r2SCAN+rVV10 with HSE06 band edges predicts that PbS(100) (Fm-3m) with an InGaP₂(100) (P-4m2) [zincblende (110)] overlayer has a valence band offset (InGaP₂ relative to PbS) of -0.152 eV and a conduction band offset (InGaP₂ relative to PbS) of 1.19 eV. r2SCAN+rVV10 gives Cs₂Ni₃S₄ in P6₃/mmc (T = 600 K) a median mean free path of heat-carrying phonons of 12 nm, a median speed of heat-carrying phonons of 2.1 km s⁻¹ and a thermal-conductivity-weighted median phonon lifetime of 5.1 ps. r2SCAN + SOC predicts that PtBe₅ in F-43m has a valence-band spin splitting of 40 meV and a conduction-band spin splitting of 210 meV. r2SCAN meta-GGA predicts that BaMg₂InSi in I4mm has a theoretical band gap of 0.00 eV. PBEsol+DMFT at 600 K with a fixed double counting, paramagnetic predicts that Mg2ScV3N6 in C2/m (double counting: fixed, bands: pbesol, kelvin: 600) has a PM-state E_gap (DMFT) of 0.0 eV, a DMFT mass renormalization of 1.52, a Sommerfeld coefficient γ per formula unit from DMFT of 30.7 mJ/(mol K²), a largest persistent on-site moment along one axis in the paramagnetic DMFT solution of 0.44 μ_B and a maximum root-mean-square z component of the instantaneous local moment in DMFT of 1.73 μ_B. r2SCAN meta-GGA gives Sc₅Ni₂Al₄ in Pbam an average Bader volume of Sc of 11.8 Å³, an average Bader volume of Ni of 21.4 Å³ and an average Bader volume of Al of 23.4 Å³. r2SCAN+rVV10 gives La₂O₂Te(102) (I4/mmm) on a Cu₃NbSe₄(100) (P-43m) substrate a shortest interfacial contact distance of 2.52 angstrom. r2SCAN meta-GGA gives TiPd₄Pt₃ in Immm an elastic tensor component C44 of 97.0 GPa, an elastic tensor component C55 of 112 GPa and an elastic tensor component C66 of 108 GPa. DFT (PBEsol) gives B2 VTc (wavelength: 633, thickness: 10) a b* component in CIE L*a*b* color space of 1, a CIE 1976 a,b chroma of 2, a solar absorptance of a flat surface of 34 %, a T_vis (daylight, 10 nm thick film) of 10 %, a width of the photon-energy interval showing hyperbolic behaviour of 0.00 eV and a polarised reflectance contrast ΔR at 633 nm of 0 points. r2SCAN meta-GGA gives Li₄RhNbO₆ in C2 a nearest-neighbour bond length d(Nb–O) of 2.00 angstrom, a nearest-neighbour bond length d(Rh–O) of 2.06 angstrom and a nearest-neighbour bond length d(Li–O) of 2.08 angstrom. r2SCAN meta-GGA gives AgPd(BF₄)F₂ in P1 a max. longitudinal piezo coefficient e of 0.33 C/m2, an absolute hydrostatic piezoelectric constant d_h of 8.2 pC/N, a largest longitudinal open-circuit electric field per unit uniaxial stress of 484 mV m/N, a (k_t²)_max of 4.9 %, a thin-film piezo coefficient e31f (max.) of 0.60 C/m2 and a (e_31,f²/ε)_max of 6.2 GPa. r2SCAN+rVV10 predicts that Al₁₆.₅Si₁₄.₆Zr₃.₈B₃.₄O₅₁.₈N₉.₉ glass (remark: a learned potential made the glass) has a Cahill-Pohl lower limit to the thermal conductivity at 300 K of 1.3 W/m-K, a Cahill-Pohl lower limit to the thermal conductivity at high T of 1.6 W/m-K, a P-wave velocity V_P of 6.87 km s⁻¹ and a shear wave velocity of 3.89 km s⁻¹. r2SCAN+U gives CuPd₃O₆ in Cmmm an intraband plasma frequency of 0.29 eV, a root mean square (RMS) electron velocity on the Fermi surface of 1.29 ×10⁵ m/s, a ρλ of 819 ×10⁻¹⁶ Ω m², a lowest plasma frequency ω_p of 0.23 eV, a Drude plasma energy (maximum over directions) of 0.35 eV and a ρλ along the most favorable axis of 554 ×10⁻¹⁶ Ω m². r2SCAN meta-GGA gives ordered CaIn₀.₅Al₀.₅ in Amm2 a modulus of rigidity (G) of 25.1 GPa, an elastic modulus (E) of 61.0 GPa, a negative ratio of transverse to axial strain of 0.22, a volumetric mass density of 3.21 g/cm^3, a bulk modulus under hydrostatic loading of 32.8 GPa and a universal anisotropic index of 1.7. OFR2 predicts that ordered Sn₀.₅Ge₀.₅Si₂C₂ in Cm (P = 6 GPa) has an average DOS within approximately ±0.2 eV of the Fermi level of 0.083 states/eV per atom. r2SCAN meta-GGA gives Rb₆O in P6₃/m a cell volume per atom of 69.0 Å³/atom. r2SCAN meta-GGA gives MgSeF₆ in P2₁/c a frequency of the most intense IR-active phonon of 323 cm^-1, a highest infrared intensity among the vibrational modes of 1028 km/mol, a total IR intensity of 3896 km/mol and a highest LO frequency of the IR-active modes of 602 cm^-1. r2SCAN+rVV10 predicts that C₁₁H₁₀N₄O₃S₂ in P-1 has a hull distance of 300 meV per atom, a cohesive energy per atom of 4.86 eV/atom and a volumetric mass density of 1.67 g/cm^3. r2SCAN+rVV10 predicts that YPSe₂S₂ in P-1 has a constant-volume specific heat (Cv, 298 K) of 0.389 J g⁻¹ K⁻¹. r2SCAN+rVV10 shifted to the HSE06 gap predicts that Rb₃BiNp₂Te₆ in C2/m has a refractive index at 589 nm nearly normal to the ab plane of 2.65, an index of refraction at 589 nm along a principal axis tilted 30° from a of 2.99 and a 589 nm refractive index along an indicatrix axis inclined at 30° to b of 3.24. rVV10 gives MgGeZn₂O₄ in Pmm2 (in the unit cell of MgSnZn₂O₄) an average nearest-neighbor distance ⟨d_NN⟩ of 2.023 angstrom and a mean distance d_avg of the 4 nearest atoms from the Ge site of 2.130 angstrom. r2SCAN meta-GGA gives SrMg4In15 in P4/mmm a V_zz(Sr) of 2.00 ×10²¹ V/m², a Sr quadrupolar asymmetry parameter η_Q of 0.00, an unsigned quadrupole coupling constant (QCC) of Sr of 14.8 MHz and a frequency of the uppermost Sr NQR line of 2.46 MHz. HSE06 hybrid DFT gives MnNbTe5 in Cmcm a theoretical band gap of 0.00 eV. GAM gives Nb₃Mo₁₃ in Amm2 (P = 20 GPa) a theoretical band gap of 0.00 eV.